{"compound": "AuCl4Ga", "space_group": "#12", "method": "PBE+D3(BJ)", "cell volume V [Å³]": 281.2, "number of formula units Z": 2, "volume per atom [Å³]": 23.43}
{"compound": "Au4BiSbSn2", "space_group": "#139", "method": "r²SCAN", "cell volume V [Å³]": 379.7, "number of formula units Z": 2}
{"compound": "CSbZr6", "space_group": "#148", "method": "vdW-DF-cx", "cell volume V (hexagonal axes, Z = 3) [Å³]": 490.9}
{"compound": "Hf2ZrTaSi4", "space_group": "Pmm2", "method": "PET-OMat-S (machine-learned potential)", "cell volume V [Å³]": 139.2, "number of atoms in the cell": 8}
{"compound": "HgZnSeTe", "space_group": "P3m1", "method": "SOGGA", "cell volume V [Å³]": 224.7, "number of formula units Z": 2}
{"compound": "C16H11IO", "space_group": "P1", "method": "r2SCAN+D3(BJ)", "cell volume V [Å³]": 315.1, "number of atoms in the cell": 29}
{"compound": "AgF (silver monofluoride)", "space_group": "#194", "method": "PET-OMAD-S (machine-learned potential)", "cell volume V [Å³]": 54.37, "number of atoms in the cell": 4}
{"compound": "ordered Mg0.5Hg0.5S", "space_group": "#166", "method": "PBEsol", "cell volume V (hexagonal axes) [Å³]": 286.0, "number of atoms in the cell": 12}
{"compound": "As4Hf2Ni4Zr", "space_group": "#121", "method": "MACE-MPA-0+D3(BJ) (machine-learned potential)", "cell volume V (Z = 2) [Å³]": 366.0, "volume per atom [Å³]": 16.64}
{"compound": "Ag2Ba2CaCuF14", "space_group": "#15", "method": "r2SCAN+U", "cell volume V (80 atoms) [Å³]": 1138, "volume per atom [Å³]": 14.23}
{"compound": "SiGe7", "space_group": "P-43m", "method": "PET-OMat-S (machine-learned potential)", "cell volume V (8 atoms) [Å³]": 187.4}
{"compound": "SSe7Sn4", "space_group": "#160", "method": "LDA", "cell volume V (hexagonal axes) [Å³]": 899.3, "number of formula units Z": 3, "volume per atom [Å³]": 24.98}
{"compound": "Co2GeSi", "space_group": "Pmn21", "method": "PBEsol", "cell volume V (8 atoms) [Å³]": 95.69}
{"compound": "S5TeZn6", "space_group": "#157", "method": "PBEsol", "cell volume V (Z = 1) [Å³]": 246.2}
{"compound": "Nb2PdSn", "space_group": "#71", "method": "r²SCAN", "cell volume V (Z = 2) [Å³]": 141.2}
{"compound": "CdSe3Zn2", "space_group": "#156", "method": "r²SCAN", "cell volume V (12 atoms) [Å³]": 296.3, "volume per atom [Å³]": 24.69}